{"formula": "CdIn4As4Se", "sg": "R3m", "case": "Mg on In's site, site 3a at 0 0 0.6, in the growth that favours it most", "xc": "r²SCAN+rVV10 with HSE06 band edges", "formation energy at the VBM for charge state 0 [eV]": 0.81, "formation energy at the VBM for charge state -1 [eV]": 0.86}
{"formula": "rhombohedral CsSbF₆", "sg": "R3̄", "case": "Mo dopant on a Sb site, growth conditions giving the lowest defect formation energy", "xc": "r²SCAN with HSE06 band edges", "formation energy at the VBM for charge state +1 [eV]": -3.95, "formation energy at the VBM for charge state 0 [eV]": 0.23, "formation energy at the VBM for charge state -1 [eV]": 6.94}
{"formula": "tetragonal CaAg₂O₄", "sg": "I4₁/a", "case": "La dopant on a Ca site, atomic chemical potentials pinned by the products of host decomposition", "xc": "r²SCAN with HSE06 band edges", "remark": "further charges may be stable", "formation energy at the VBM for charge state +1 [eV]": -2.13}
{"formula": "tetragonal InO", "sg": "I4/mmm", "case": "S dopant on an O site, growth conditions giving the lowest defect formation energy", "xc": "r²SCAN with HSE06 band edges", "formation energy at the VBM for charge state +1 [eV]": 1.75, "formation energy at the VBM for charge state 0 [eV]": 1.65}
{"formula": "tetragonal AgHg₂GaS₄", "sg": "I4̄2m", "case": "Hg on the Ag site, growth conditions giving the lowest defect formation energy", "xc": "r²SCAN with HSE06 band edges", "formation energy at the VBM for charge state +1 [eV]": -0.96, "formation energy at the VBM for charge state 0 [eV]": 0.23}
{"formula": "K2UO4", "sg": "I4/mmm", "case": "Ba on K's site, in the growth that favours it most", "xc": "r²SCAN with HSE06 band edges", "remark": "further charges may be stable", "formation energy at the VBM for charge state +1 [eV]": -2.63}
{"formula": "Ga5As3Se3", "sg": "Pmm2", "case": "interstitial H, in the growth that favours it most", "xc": "r²SCAN+rVV10 with HSE06 band edges", "formation energy at the VBM for charge state +1 [eV]": 0.22, "formation energy at the VBM for charge state -1 [eV]": 2.88}
{"formula": "orthorhombic Ag₂BiSbSe₄", "sg": "Imma", "case": "Pr dopant on a Bi site, growth conditions giving the lowest defect formation energy", "xc": "r²SCAN with HSE06 band edges", "formation energy at the VBM for charge state 0 [eV]": 0.22}
{"formula": "cubic BaF₂", "sg": "Fm3̄m", "case": "Ba self-interstitial, growth conditions giving the lowest defect formation energy", "xc": "r²SCAN with HSE06 band edges", "remark": "further charges may be stable", "formation energy at the VBM for charge state +2 [eV]": -10.75, "formation energy at the VBM for charge state +1 [eV]": -3.71}
{"formula": "cubic Zn₄B₆O₁₃", "sg": "I4̄3m", "case": "F dopant on an O site, 24g site at (0.14, 0.14, 0.42), under growth conditions most favorable to the defect", "xc": "r²SCAN with HSE06 band edges", "formation energy at the VBM for charge state +1 [eV]": -2.69, "formation energy at the VBM for charge state -1 [eV]": 7.30}
{"formula": "tetragonal ordered Mg₀.₂Cd₀.₈S", "sg": "I4̄", "case": "Cd on the Mg site, growth conditions giving the lowest defect formation energy", "xc": "r²SCAN+rVV10 with HSE06 band edges", "formation energy at the VBM for charge state +2 [eV]": 0.50, "formation energy at the VBM for charge state 0 [eV]": -0.05}
{"formula": "monoclinic Ba₂LaTaO₆", "sg": "P2₁/c", "case": "Mg dopant on a La site, growth conditions giving the lowest defect formation energy", "xc": "r²SCAN with HSE06 band edges", "formation energy at the VBM for charge state +2 [eV]": 0.40, "formation energy at the VBM for charge state 0 [eV]": 1.81, "formation energy at the VBM for charge state -1 [eV]": 2.79}